{"compound": "Ca4Cu4Sb3As", "space_group": "I4mm", "method": "r²SCAN", "cell volume [Å³]": 530.3, "number of formula units Z": 2}
{"compound": "VMoZn6", "space_group": "P4/mmm", "method": "vdW-DF", "unit cell volume (8 atoms) [Å³]": 117.2}
{"compound": "KHI2", "space_group": "I4/mcm", "method": "vdW-DF-cx", "volume of the unit cell [Å³]": 541.2, "number of formula units Z": 4}
{"compound": "Ta4InSnC2", "space_group": "Amm2", "method": "r²SCAN", "unit cell volume [Å³]": 249.3, "number of formula units Z": 2, "volume per atom [Å³]": 15.58}